Calculated properties

Task: estimate the DFT (PBEsol) result for CSi₅ (P3m1).
Answer: volume of the unit cell (6 atoms) 99.44 Å³ and volume per atom 16.57 Å³

Q: What does revPBE+D3(BJ) give for Hg₂PCl (R3m)?
A: The volume of the unit cell (hexagonal axes, 12 atoms) is 338.3 Å³.

Q: What does SevenNet-l3i5+D3(BJ) (machine-learned potential) give for Y2ScInF12 (I-42m)?
A: The volume of the conventional unit cell (Z = 2) is 616.2 Å³.

Task: estimate the r2SCAN meta-GGA result for LuPdAs (P-62m).
Answer: conventional cell volume 165.4 Å³ and number of formula units Z 3

Task: estimate the EAM (force field) result for TaAg₃ (Fm3̄m).
Answer: unit cell volume (Z = 4) 285.7 Å³ and volume per atom 17.86 Å³

Q: What does r2SCAN meta-GGA give for CdSnZn₂Te₄ (I4̄)?
A: The unit cell volume is 545.0 Å³ and the number of formula units Z is 2.

Task: estimate the r2SCAN meta-GGA result for NaAg₂O₄ (I4₁/a).
Answer: unit cell volume (Z = 4) 374.1 Å³

Q: What does PET-OMat-S (machine-learned potential) give for Hf2CSi (Pmmn)?
A: The unit cell volume (Z = 2) is 126.0 Å³ and the volume per atom is 15.75 Å³.